Simulation summary

CoC2O4·2H2O in #15; r2SCAN+U+rVV10; vibrational entropy at 50 K 13 J/(mol K); vibrational entropy at 100 K 44 J/(mol K); vibrational entropy at 200 K 113 J/(mol K); vibrational entropy at 298 K 173 J/(mol K); vibrational entropy at 600 K 315 J/(mol K); vibrational entropy at 1000 K 443 J/(mol K)
Hg2ZnSe3 in Cc; r2SCAN+rVV10; vibrational entropy at 50 K 69.0 J/(mol K); vibrational entropy at 100 K 132.6 J/(mol K); vibrational entropy at 200 K 221.4 J/(mol K); vibrational entropy at 298 K 277.8 J/(mol K); vibrational entropy at 600 K 380.4 J/(mol K); vibrational entropy at 1000 K 456.6 J/(mol K)